{"formula": "Ti6TlInN2", "sg": "#123", "xc": "r2SCAN", "volume of the conventional unit cell [Å³]": 147.5, "number of atoms in the cell": 10}
{"formula": "hcp Ir", "sg": "P63/mmc", "xc": "MEAM (force field)", "cell volume V (2 atoms) [Å³]": 28.34, "volume per atom [Å³]": 14.17}
{"formula": "CsLa2Y2Te5", "sg": "#166", "xc": "r2SCAN+rVV10", "unit cell volume (hexagonal axes, Z = 3) [Å³]": 1040, "volume per atom [Å³]": 34.68}
{"formula": "In3GaP2As2", "sg": "#8", "xc": "PBEsol", "volume of the unit cell [Å³]": 405.4, "number of formula units Z": 2}
{"formula": "Ca3BeN2O", "sg": "#123", "xc": "PBEsol", "conventional cell volume (Z = 1) [Å³]": 98.08, "volume per atom [Å³]": 14.01}
{"formula": "CaLaAuSSe2", "sg": "#63", "xc": "PBEsol", "unit cell volume [Å³]": 572.5, "number of atoms in the cell": 24}
{"formula": "CdSnSTe", "sg": "#119", "xc": "r2SCAN", "cell volume V (Z = 4) [Å³]": 421.2}
{"formula": "BaCoSi2O6", "sg": "#113", "xc": "r2SCAN+U", "volume of the unit cell [Å³]": 569.2, "number of formula units Z": 4}